Computed values

When GaGeBi2 (Fm-3m) is calculated with DFT-HSE06 (remark: doubtful), the density of states within about 0.2 eV of the Fermi level is 0.560 states/eV per atom and the mean Fermi velocity is 11.28 10⁵ m/s.
When Ti4ZnInO2 (titanium zinc indium oxide) (P-6m2) (-1.2% biaxial strain in the (10-10) plane) is calculated with r2SCAN+D3(BJ)-ATM+SOC, the density of states within about 0.2 eV of the Fermi level is 0.641 states/eV per atom, the energy relative to the unstrained cell is 3.198 meV/atom and the mean in-plane stress, positive in tension is -3.308 GPa.
We ran BLYP on Fe2WCSn (P4/mmm) (+2% biaxial strain in the (001) plane, other dimensions held) and found that its density of states within about 0.2 eV of the Fermi level is 0.620 states/eV per atom, its spin polarisation near the Fermi level is -50.46 % and its largest spin moment on one atom is 1.983 μB.
When CsNaMgPb intermetallic (Ama2) is calculated with SCAN+rVV10, the density of states within about 0.2 eV of the Fermi level is 0.392 states/eV per atom.
When Sc2RuPd intermetallic (Fm-3m) is calculated with DFT (LDA), the density of states within about 0.2 eV of the Fermi level is 0.386 states/eV per atom and the mean Fermi velocity is 4.748 10⁵ m/s.
When ZrTiMoN3 (zirconium titanium molybdenum nitride) (I4mm) is calculated with WC, the density of states within about 0.2 eV of the Fermi level is 0.494 states/eV per atom.
When fluorite-type plumbic oxide (at 3 GPa) is calculated with DFT-HSE06, the density of states within about 0.2 eV of the Fermi level is 0.140 states/eV per atom.
We ran optB88-vdW on PtZnIn2 intermetallic (P63/mmc) and found that its density of states within about 0.2 eV of the Fermi level is 0.447 states/eV per atom.
When KRhF6 (R-3) (at 10 GPa) is calculated with DFT (LDA), the density of states within about 0.2 eV of the Fermi level is 0.661 states/eV per atom, the spin polarisation near the Fermi level is -96.31 % and the largest spin moment on one atom is 1.077 μB.
We ran DFT-r2SCAN on GeSi6C (R3m) (at 10 GPa) and found that its density of states within about 0.2 eV of the Fermi level is 0.036 states/eV per atom.
When Zr3In2Si (P4/mmm) (on the lattice of Zr3In2Al) is calculated with DFT-HSE06, the density of states within about 0.2 eV of the Fermi level is 0.464 states/eV per atom.
We ran DFT-HSE06 on the (001) surface plane of TiAu2Zn2 intermetallic (Cmcm) (8.6 Å film) and found that its density of states within about 0.2 eV of the Fermi level is 0.445 states/eV per atom.
We ran DFT-r2SCAN on a 2D sheet of CoPtSe4 (cobalt platinum selenide) (P2/m) (3 layers) and found that its density of states within about 0.2 eV of the Fermi level is 0.459 states/eV per atom.
We ran DFT-HSE06 on Ti2Ag intermetallic (I4/mmm) (-1.5% uniaxial strain along [001], other dimensions held) and found that its density of states within about 0.2 eV of the Fermi level is 0.360 states/eV per atom, its mean Fermi velocity is 5.443 10⁵ m/s, its energy relative to the unstrained cell is 1.745 meV/atom and its uniaxial stress, positive in tension is -2.124 GPa.
We ran DFT-HSE06 on LiSr2RuO6 (lithium strontium ruthenium oxide) (I4/m) and found that its density of states within about 0.2 eV of the Fermi level is 0.233 states/eV per atom, its spin polarisation near the Fermi level is 100 % and its largest spin moment on one atom is 0.665 μB.
When YNi2Ge2 (I4/mmm) is calculated with DFT (LDA), the density of states within about 0.2 eV of the Fermi level is 0.671 states/eV per atom.
When MgLaPd2Ge2 (magnesium lanthanum palladium germanide) (P-3m1) is calculated with DFT-PBEsol, the density of states within about 0.2 eV of the Fermi level is 0.553 states/eV per atom, the shear modulus (Hill average) is 43.60 GPa, the Young's modulus (Hill average) is 114.5 GPa, the elastic constant C11 is 188.9 GPa, the elastic constant C12 is 84.13 GPa and the elastic constant C13 is 62.24 GPa.
We ran DFT (LDA) on Mg2ScPd2 (C2/m) and found that its density of states within about 0.2 eV of the Fermi level is 0.523 states/eV per atom.
We ran DFT-r2SCAN on ZrTi2TaN4 (zirconium titanium tantalum nitride) (P2/m) and found that its density of states within about 0.2 eV of the Fermi level is 0.413 states/eV per atom.
When Nb4Mo3Ni2 intermetallic (P-3m1) (-2.25% uniaxial strain along [1-100]) is calculated with r2SCAN+SOC, the density of states within about 0.2 eV of the Fermi level is 1.012 states/eV per atom.
We ran optB88-vdW on La2CuSi (lanthanum copper silicide) (Pmmm) and found that its density of states within about 0.2 eV of the Fermi level is 0.814 states/eV per atom.
We ran DFT-HSE06 on LaMnFeSi2 (lanthanum manganese iron silicide) (I-4m2) and found that its density of states within about 0.2 eV of the Fermi level is 0.314 states/eV per atom, its spin polarisation near the Fermi level is -41.03 % and its largest spin moment on one atom is 4.070 μB.
When CuGa2GeO5 (P3m1) is calculated with r2SCAN+rVV10 (remark: doubtful: the cells may be in different spin or electronic states, so their differences needn't come from the stated change), the density of states within about 0.2 eV of the Fermi level is 0.354 states/eV per atom.
We ran DFT-HSE06 on Rh2Ru intermetallic (Immm) and found that its density of states within about 0.2 eV of the Fermi level is 0.653 states/eV per atom and its mean Fermi velocity is 6.716 10⁵ m/s.
When HfNiAl5 intermetallic (P4/mmm) is calculated with DFT-r2SCAN, the density of states within about 0.2 eV of the Fermi level is 0.316 states/eV per atom.
We ran r2SCAN+SOC on Ti4W5 (I4/mmm) (+3.6% uniaxial strain along [100]) and found that its density of states within about 0.2 eV of the Fermi level is 1.130 states/eV per atom.
We ran vdW-DF3-opt2 on HfZrNbTe6 (hafnium zirconium niobium telluride) (P3m1) (+1.6% biaxial strain in the (0001) plane, other dimensions held) and found that its density of states within about 0.2 eV of the Fermi level is 0.491 states/eV per atom.
We ran r2SCAN+D3(BJ) on HfRh2Cu intermetallic (Fm-3m) and found that its density of states within about 0.2 eV of the Fermi level is 0.774 states/eV per atom and its mean Fermi velocity is 3.213 10⁵ m/s.
When ordered Sr0.5Ca0.5PdAl2Si (C2) (+2.4% biaxial strain in the (100) plane, other dimensions held) is calculated with HSE03+SOC, the density of states within about 0.2 eV of the Fermi level is 0.249 states/eV per atom.
When Pt2Si (P63/mmc) is calculated with rSCAN, the density of states within about 0.2 eV of the Fermi level is 0.366 states/eV per atom.
When a (101) thin film of MgTi2Ir2 intermetallic (about 11 Å thick (on the ordered crystal's own axes)) is calculated with DFT-HSE06, the density of states within about 0.2 eV of the Fermi level is 0.501 states/eV per atom.
We ran HISS on ReNi5 intermetallic (Cmmm) and found that its density of states within about 0.2 eV of the Fermi level is 0.421 states/eV per atom.